SevenNet-l3i5 (machine-learned potential) run on Pb1 Se5 Sn4 (I4/mmm) finished: cell volume = 566.1 Å³, number of atoms in the cell = 20
PET-MAD-S 1.6 (machine-learned potential) run on Ag1 Hf1 Y1 (P21/m) finished: cell volume = 139.7 Å³, number of formula units Z = 2
PET-OMAD-S (machine-learned potential) run on Bi1 Ni1 O3 (R3c) finished: cell volume (hexagonal axes, Z = 6) = 333.3 Å³, volume per atom = 11.11 Å³
GGA-PBEsol run on Ge1 Se2 Te3 Y6 (C2/m) finished: cell volume (24 atoms) = 620.9 Å³, volume per atom = 25.87 Å³
PET-OMat-S (machine-learned potential) run on Ge1 Se2 Sn1 (R-3m) finished: cell volume (hexagonal axes) = 302.5 Å³, number of atoms in the cell = 12
HSE run on YGe2 (P6/mmm) finished: cell volume = 64.64 Å³, number of formula units Z = 1
r²SCAN run on Hf3 Re2 Tl1 (P4/mmm) finished: cell volume (Z = 1) = 114.5 Å³, volume per atom = 19.08 Å³
r²SCAN+rVV10 run on Bi4 Mg7 Te1 (R-3m) finished: cell volume (hexagonal axes, Z = 3) = 985.3 Å³
r²SCAN+U run on hexagonal FeInO3 (P63/mmc) finished: cell volume (Z = 2) = 118.2 Å³
r²SCAN run on MgZr3 (Pm-3m) finished: cell volume (4 atoms) = 89.88 Å³
GGA-PBEsol run on Hf3 Ni6 Ti1 (Amm2) finished: cell volume = 278.1 Å³, number of formula units Z = 2
r²SCAN+rVV10 run on B2 Co1 La1 Ni1 (I-4m2) finished: cell volume = 130.7 Å³, number of formula units Z = 2, volume per atom = 13.07 Å³
MACE-MPA-0 (machine-learned potential) run on Co1 Rh1 Zr2 (Cmmm) finished: cell volume (16 atoms) = 275.0 Å³
r²SCAN+D3(BJ) run on Al5 Ga2 In1 Se5 Te3 (Pm) finished: cell volume = 444.0 Å³, number of atoms in the cell = 16
r²SCAN run on As1 Ni2 Sb1 (Pmmn) finished: cell volume = 124.8 Å³, number of formula units Z = 2, volume per atom = 15.60 Å³
GGA-PBEsol run on Ag1 O7 Sc1 V2 (C2) finished: cell volume (22 atoms) = 297.8 Å³, volume per atom = 13.54 Å³